Computed values

PBEsol+DMFT run on NiAlTe2Br2 (space group P-1) finished: electronic specific heat coefficient Cel/T = 6.984 mJ/(mol K²)
DFT-r2SCAN run on Sc3Ga5 (space group Cmcm) finished: energy above the hull (EAH) = 0.0 meV atom⁻¹, E_coh = 3.94 eV/atom, DOS at EF = 0.45 per eV per atom, γ_bare = 8.40 mJ/(mol K²), volumetric mass density = 5.56 g/cm^3
r²SCAN+rVV10 run on BiGa2Sb (space group P-4m2) finished: energy above the hull (EAH) = 8 meV atom⁻¹, E_coh = 2.95 eV/atom, DOS at EF = 0.008 per eV per atom, γ_bare = 0.08 mJ/(mol K²), volumetric mass density = 6.52 g/cm^3, formation energy per atom including spin-orbit coupling = -0.078 eV/atom
r²SCAN+rVV10 run on ThAc3Cs3Se8 (space group R-3m) finished: isochoric heat capacity CV at T = 50 K = 204 J/(mol K), isochoric heat capacity CV at T = 100 K = 312 J/(mol K), isochoric heat capacity CV at T = 200 K = 357 J/(mol K), isochoric heat capacity CV at T = 298 K = 366 J/(mol K), isochoric heat capacity CV at T = 600 K = 372 J/(mol K), isochoric heat capacity CV at T = 1000 K = 374 J/(mol K)
DFT-r2SCAN run on ZnRu2La5 (space group I4/mcm) finished: energy above the hull (EAH) = 43 meV atom⁻¹, E_coh = 4.50 eV/atom, DOS at EF = 1.02 per eV per atom, γ_bare = 19.28 mJ/(mol K²), volumetric mass density = 7.18 g/cm^3
DFT-r2SCAN run on V3TlO8 (space group P21/m) finished: 50 K vibrational entropy = 38 J/(mol K), 100 K vibrational entropy = 88 J/(mol K), 200 K vibrational entropy = 182 J/(mol K), 298 K vibrational entropy = 262 J/(mol K), 600 K vibrational entropy = 436 J/(mol K), 1000 K vibrational entropy = 578 J/(mol K)
DFT-r2SCAN run on DyLi3Sb2 (space group P-3m1) (remark: 4f levels left out) finished: energy above the hull (EAH) = 0.0 meV atom⁻¹, DOS at EF = 0.012 per eV per atom, γ_bare = 0.18 mJ/(mol K²), volumetric mass density = 5.57 g/cm^3, formation energy per atom including spin-orbit coupling = -0.968 eV/atom
PBEsol+DMFT run on NbTa2Ge6 (space group C222) finished: electronic specific heat coefficient Cel/T = 9.981 mJ/(mol K²)